DFT results

According to r2SCAN+rVV10, Cs4HgCdSn2 (space group P-1) has a cell volume V of 759.8 Å³ and a number of atoms in the cell of 16.
At the DFT (r2SCAN) level, Li2SnTeO6 (space group Pnn2) shows a cell volume (Z = 2) of 218.0 Å³ and a volume per atom of 10.90 Å³.